DFT results

AuAl [R-3m] | LDA | unit cell volume (hexagonal axes) 96.58 Å³ | number of formula units Z 3 | volume per atom 16.10 Å³
BaTe4O9 [C2/c] | r2SCAN | unit cell volume (112 atoms) 1920 Å³